Calculated properties

We ran DFT-r2SCAN on Ge4SeS3 in P-1 and found that its Fröhlich coupling constant αh is 0.76 and its Fröhlich coupling constant αe is 0.49.
When arsenopyrite-type RuSbS is calculated with DFT-r2SCAN, the Fröhlich coupling constant αh is 0.30 and the Fröhlich coupling constant αe is 0.46.